PdRb2BrCl2I in Amm2 by r²SCAN -> E_f -1.49 eV per atom
YRbCs2F6 in P-1 by r²SCAN -> E_f -3.58 eV per atom
Hf2Ba3O7 in I4/mmm by SCAN -> E_f -3.53 eV per atom
Lu4AgLi3Se8 in P-3m1 by r²SCAN -> E_f -1.76 eV per atom